Mg2Zn3S5 [Imm2], (100) surface, 5.8 Å film / HISS / conduction band minimum below the vacuum level: 2.80 eV
orthorhombic MgHoDyS4 [Imma] / r2SCAN shifted to the HSE06 gap / zero-frequency electronic refractive index: 2.25 / ε_inf: 5.06 / n(589 nm): 2.36 / double refraction at long wavelengths: 0.000 / Δn at 589 nm: 0.001 / direct absorption onset at α = 1 μm⁻¹: 3.48 eV
PKU-5 (Al4B6O15), holes / HSE06 with spin–orbit coupling / thermoelectric power at 900 K and a carrier density of 1e+18 cm⁻³: 791 uV/K / thermoelectric power at 900 K and a carrier density of 1e+19 cm⁻³: 592 uV/K / thermoelectric power at 900 K and a carrier density of 1e+20 cm⁻³: 394 uV/K / thermoelectric power at 900 K and a carrier density of 1e+21 cm⁻³: 190 uV/K
tetragonal Ag2Au5Mg [I4/mmm], +0.75% (100) biaxial strain / r2SCAN meta-GGA / V/N: 17.4 Å^3/atom